Q: What does v2-sregTM give for IrNi7 (Fm-3m) (uniaxially strained by +3% along [001])?
A: The net magnetization is 0.6 μB/atom.

Q: What does anisotropic Eliashberg theory in r2SCAN give for HfNb11In2Sb2 (Fmm2)?
A: The anisotropic Migdal–Eliashberg critical temperature Tc calculated with r²SCAN is 22.1 K.

Q: What does GGA-PBEsol give for Mg3Ti2 (R-3m)?
A: The lowest zone-center optical phonon frequency (negative if imaginary) is 68.85 cm-1.

Q: What does r2SCAN+rVV10 give for NaTl3In2Br6 (C2/m)?
A: The electron effective mass is 0.36 m0.